formula; symmetry; case; method; result
Bi3Mn2Sb3O14; R-3m; (11-20) face, outermost layer half a plane of Bi2Sb2, subsurface 2 O, from the bulk band edges; HSE; CBM depth below vacuum 2.6 eV
Rb2Cu2NiCl6; P-1; -; r2SCAN+U+rVV10; ΔEf -1.3 eV/atom